Al<sub>4</sub>Au<sub>4</sub>Ba (I4/m)
functional: DFT (r2SCAN)
total spin moment: 0.00 μB per formula unit

zircon-type ZrSiO<sub>4</sub>
functional: hybrid DFT (HSE06)
magnetic moment per formula unit: 0.00 μB

elpasolite caesium silver bismuth chloride
functional: DFT (r2SCAN)
total spin moment per formula unit: 0.00 μB

BaRh<sub>2</sub>Th (P-6m2)
functional: DFT (r2SCAN)
total spin moment per formula unit: 0.00 μB

Ba3Cd2Zn4O9 (Immm)
functional: DFT (r2SCAN)
net magnetic moment: 0.00 μB/formula unit

In3AlBi4 (P-43m)
functional: r²SCAN+rVV10
net moment: 0.00 μB/formula unit

CuBi3 (P21/c)
functional: r²SCAN+rVV10
net magnetic moment: 0.00 μB per formula unit

BaC<sub>2</sub>O<sub>4</sub>·H<sub>2</sub>O (C2/m)
functional: DFT-PBE
net moment: 0.00 μB/formula unit

LiZn2BO4 (Pmc21)
functional: DFT (r2SCAN)
net magnetic moment: 0.00 μB/formula unit

O<sub>3</sub>P<sub>4</sub>S<sub>6</sub> (P2<sub>1</sub>/m)
functional: r²SCAN+D4
magnetic moment: 0.00 μB/formula unit

Y3Fe3Co10C2 (P6/mmm)
functional: DFT-PBE
remark: another spin order may be lower
magnetic moment: 15.08 μB per formula unit

B<sub>2</sub>C<sub>2</sub>Mg (Pbcn)
functional: DFT (r2SCAN)
magnetic moment: 0.00 μB per formula unit

CrMo<sub>2</sub>W (F-43m)
functional: hybrid DFT (HSE06)
remark: doubtful
magnetic moment: 0.00 μB per formula unit

CuLiO<sub>2</sub> (P2<sub>1</sub>/c)
functional: r²SCAN+U
total spin moment: 0.00 μB per formula unit

Fe<sub>6</sub>Li<sub>7</sub>O<sub>13</sub> (R-3)
functional: r²SCAN+U
remark: the magnetic order is undecided
magnetic moment: 1.00 μB per formula unit

Cr<sub>2</sub>Se<sub>5</sub>Zr (C2/m)
functional: r²SCAN+rVV10
remark: the magnetic order is undecided
total spin moment: 0.00 μB/formula unit

zircon-type lutetium(III) phosphate
functional: r²SCAN+rVV10
net magnetic moment: 0.00 μB per formula unit

GeN<sub>3</sub>Ti<sub>4</sub> (P6<sub>3</sub>/mmc)
functional: DFT (r2SCAN)
net moment per formula unit: 0.00 μB

Ag<sub>2</sub>O<sub>19</sub>V<sub>9</sub> (C2/m)
functional: PBE+U
remark: another spin order may be lower
magnetic moment per formula unit: 9.0 μB

B<sub>2</sub>CV<sub>2</sub> (Cmcm)
functional: DFT-PBE
total magnetic moment: 0.00 μB per formula unit

HfO<sub>8</sub>TiV<sub>2</sub> (Pm)
functional: DFT (r2SCAN)
remark: another spin order may be lower
total spin moment per formula unit: 2.00 μB

AsGeSi<sub>2</sub> (R-3m)
functional: r²SCAN+D4
magnetic moment per formula unit: 0.00 μB

N<sub>3</sub>NbSnSr (I4mm)
functional: DFT (r2SCAN)
net moment per formula unit: 0.00 μB

strontium cobaltate (Cmcm)
functional: DFT (r2SCAN)
remark: the magnetic order is undecided
total spin moment per formula unit: 1.0 μB